First-principles data

Task: estimate the r2SCAN+rVV10 with HSE06 band edges result for LiO (10-10) on an AlAs (110) substrate.
Answer: valence band offset Ev(LiO) − Ev(AlAs) 0.388 eV and conduction band offset Ec(LiO) − Ec(AlAs) 2.77 eV

Q: What does r2SCAN+rVV10 with HSE06 band edges give for BaSe₃ (001) on a Cu₂ZnSnS₄ (001) substrate?
A: The valence band offset Ev(BaSe₃) − Ev(Cu₂ZnSnS₄) is -0.844 eV and the conduction band offset Ec(BaSe₃) − Ec(Cu₂ZnSnS₄) is -0.316 eV.

Q: What does r2SCAN+rVV10 with HSE06 band edges give for GaP (110) on a CuBr (110) substrate (remark: not checked against measurements)?
A: The valence band offset Ev(GaP) − Ev(CuBr) is 0.08 eV and the conduction band offset Ec(GaP) − Ec(CuBr) is 0.11 eV.

Task: estimate the r2SCAN+rVV10 with HSE06 band edges result for Fm-3m CaF2(111) on Pnnm RuSb2(010).
Answer: valence band offset Ev(CaF₂) − Ev(RuSb₂) -4.41 eV and conduction band offset Ec(CaF₂) − Ec(RuSb₂) 4.56 eV

Task: estimate the r2SCAN+rVV10 with HSE06 band edges result for PbI₂ (0001) [4H polytype] on a CaGa₂As₂ (10-14) substrate.
Answer: valence band offset Ev(PbI₂) − Ev(CaGa₂As₂) -3.28 eV and conduction band offset Ec(PbI₂) − Ec(CaGa₂As₂) -1.49 eV

Q: What does r2SCAN+rVV10 with HSE06 band edges give for Ba₂NF (10-14) on an orthorhombic BaTiO₃ (100) substrate?
A: The valence band offset Ev(Ba₂NF) − Ev(BaTiO₃) is 1.87 eV and the conduction band offset Ec(Ba₂NF) − Ec(BaTiO₃) is 0.20 eV.

Task: estimate the r2SCAN+rVV10 with HSE06 band edges result for Fd-3m ZnRh2O4(110) on P-4m2 InGaAs2(100) [zincblende (110)].
Answer: valence band offset Ev(ZnRh₂O₄) − Ev(InGaAs₂) -0.74 eV and conduction band offset Ec(ZnRh₂O₄) − Ec(InGaAs₂) 1.63 eV

Q: What does r2SCAN+rVV10 with HSE06 band edges give for SrTa₄O₁₁ (10-12) on a LaLuO₃ (001) substrate?
A: The valence band offset Ev(SrTa₄O₁₁) − Ev(LaLuO₃) is -0.10 eV and the conduction band offset Ec(SrTa₄O₁₁) − Ec(LaLuO₃) is -1.74 eV.

Task: estimate the r2SCAN+rVV10 with HSE06 band edges result for TiNiSn (100) on an AgGaS₂ (101) substrate.
Answer: valence band offset Ev(TiNiSn) − Ev(AgGaS₂) 0.84 eV and conduction band offset Ec(TiNiSn) − Ec(AgGaS₂) -0.84 eV

Task: estimate the r2SCAN+rVV10 with HSE06 band edges result for ZnSe (110) on a KO (110) substrate.
Answer: valence band offset Ev(ZnSe) − Ev(KO) -0.53 eV and conduction band offset Ec(ZnSe) − Ec(KO) -2.43 eV

Task: estimate the r2SCAN+rVV10 with HSE06 band edges result for ZnTe (110) on a Sr₃GeO (100) substrate.
Answer: valence band offset Ev(ZnTe) − Ev(Sr₃GeO) -1.19 eV and conduction band offset Ec(ZnTe) − Ec(Sr₃GeO) 0.182 eV

Task: estimate the r2SCAN+rVV10 with HSE06 band edges result for PbTe (110) on a hexagonal Si₃N₄ (10-10) substrate.
Answer: valence band offset Ev(PbTe) − Ev(Si₃N₄) 1.45 eV

Q: What does r2SCAN+rVV10 with HSE06 band edges give for Sr₃P₄ (010) on a TiO₂ (100) [P4₂/mnm] substrate?
A: The valence band offset Ev(Sr₃P₄) − Ev(TiO₂) is 2.68 eV and the conduction band offset Ec(Sr₃P₄) − Ec(TiO₂) is 0.802 eV.

Task: estimate the r2SCAN+rVV10 with HSE06 band edges result for R-3m CdCl2(0001) on P21/m TiS3(10-1).
Answer: valence band offset Ev(CdCl₂) − Ev(TiS₃) -3.13 eV and conduction band offset Ec(CdCl₂) − Ec(TiS₃) 0.642 eV

Q: What does r2SCAN+rVV10 with HSE06 band edges give for CsF (100) on a PbSe (100) substrate?
A: The valence band offset Ev(CsF) − Ev(PbSe) is -4.03 eV.

Task: estimate the r2SCAN+rVV10 with HSE06 band edges result for RbH (100) on a ZrSe₃ (001) substrate.
Answer: valence band offset Ev(RbH) − Ev(ZrSe₃) 0.128 eV and conduction band offset Ec(RbH) − Ec(ZrSe₃) 3.08 eV

Task: estimate the r2SCAN+rVV10 with HSE06 band edges result for CuAlSe₂ (110) on an AlGaAs₂ (100) [zincblende (110)] substrate (remark: not checked against measurements).
Answer: valence band offset Ev(CuAlSe₂) − Ev(AlGaAs₂) -0.55 eV and conduction band offset Ec(CuAlSe₂) − Ec(AlGaAs₂) 0.01 eV

Q: What does r2SCAN+rVV10 with HSE06 band edges give for Ca₄P₂O (101) on a RuAl₂ (001) substrate?
A: The valence band offset Ev(Ca₄P₂O) − Ev(RuAl₂) is -1.70 eV and the conduction band offset Ec(Ca₄P₂O) − Ec(RuAl₂) is -0.26 eV.

Q: What does r2SCAN+rVV10 with HSE06 band edges give for SnF₄ (001) on a CaS (100) substrate?
A: The valence band offset Ev(SnF₄) − Ev(CaS) is -5.19 eV and the conduction band offset Ec(SnF₄) − Ec(CaS) is -3.04 eV.

Q: What does r2SCAN+rVV10 with HSE06 band edges give for F-43m CuI(100) on R-3m CuCrO2(1-102)?
A: The valence band offset Ev(CuI) − Ev(CuCrO₂) is 1.16 eV and the conduction band offset Ec(CuI) − Ec(CuCrO₂) is 0.455 eV.

Q: What does r2SCAN+rVV10 with HSE06 band edges give for TlBr (110) on a cubic CdS (110) substrate?
A: The valence band offset Ev(TlBr) − Ev(CdS) is -0.159 eV and the conduction band offset Ec(TlBr) − Ec(CdS) is -0.418 eV.

Task: estimate the r2SCAN+rVV10 result for AgGaTe₂ (110) on a CuInTe₂ (110) substrate (remark: not checked against measurements).
Answer: valence band offset Ev(AgGaTe₂) − Ev(CuInTe₂) -0.27 eV and conduction band offset Ec(AgGaTe₂) − Ec(CuInTe₂) 0.06 eV

Q: What does r2SCAN+rVV10 with HSE06 band edges give for KMgF₃ (100) on a Ge (100) substrate, lattice match 4?
A: The valence band offset Ev(KMgF₃) − Ev(Ge) is -5.51 eV and the conduction band offset Ec(KMgF₃) − Ec(Ge) is 3.62 eV.

Q: What does r2SCAN+rVV10 with HSE06 band edges give for P-3m1 Ge2Sb2Te5(0001) on R-3m RbLaS2(0001)?
A: The valence band offset Ev(Ge₂Sb₂Te₅) − Ev(RbLaS₂) is -0.04 eV and the conduction band offset Ec(Ge₂Sb₂Te₅) − Ec(RbLaS₂) is -3.13 eV.